Computed values

Task: estimate the r2SCAN result for Mg5Ag4Zn (space group #123).
Answer: unit cell volume 179.1 Å³, number of formula units Z 1 and volume per atom 17.91 Å³

Task: estimate the PBE result for KNa2AuO2 (space group #44).
Answer: unit cell volume 253.8 Å³ and number of formula units Z 2

Task: estimate the r2SCAN result for Co4Ni2Al5In (space group I4/mmm).
Answer: unit cell volume (24 atoms) 289.0 Å³

Task: estimate the r2SCAN result for Li3Cr2PuS6 (space group C2/m).
Answer: unit cell volume (Z = 2) 421.7 Å³

Q: What does r2SCAN give for RbFe2F6 (space group #74)?
A: The unit cell volume (Z = 4) is 562.0 Å³.

Task: estimate the r2SCAN+rVV10 result for Al2HfSe5 (space group Pnma).
Answer: unit cell volume (32 atoms) 824.0 Å³

Q: What does r2SCAN+U give for Sr2BiFeO6 (space group #14)?
A: The unit cell volume (Z = 2) is 265.2 Å³ and the volume per atom is 13.26 Å³.

Q: What does r2SCAN-L give for Ga2Al2BP5 (space group R3m)?
A: The unit cell volume (hexagonal axes) is 558.5 Å³, the number of formula units Z is 3 and the volume per atom is 18.62 Å³.

Task: estimate the PBEsol result for LiZr4In (space group Cmmm).
Answer: unit cell volume 252.5 Å³ and number of formula units Z 2

Task: estimate the LDA result for CaMgF4 (space group #65).
Answer: unit cell volume 155.6 Å³ and number of atoms in the cell 12

Task: estimate the r2SCAN result for TaNb (space group #141).
Answer: unit cell volume (8 atoms) 144.3 Å³

Task: estimate the r2SCAN result for SrTa2O6 (space group #12).
Answer: unit cell volume (Z = 2) 266.0 Å³

Task: estimate the PBEsol result for Fe3CoNi8 (space group #12).
Answer: unit cell volume 254.2 Å³, number of formula units Z 2 and volume per atom 10.59 Å³

Task: estimate the SevenNet-l3i5+D3(BJ) (machine-learned potential) result for SrCaTi2O6 (space group #123).
Answer: unit cell volume 117.6 Å³ and number of formula units Z 1

Task: estimate the PBEsol result for NiCr2TiO6 (space group #146).
Answer: unit cell volume (hexagonal axes, 30 atoms) 287.4 Å³

Q: What does r2SCAN give for Ca2Cu2In (space group Immm)?
A: The unit cell volume (Z = 2) is 222.9 Å³ and the volume per atom is 22.29 Å³.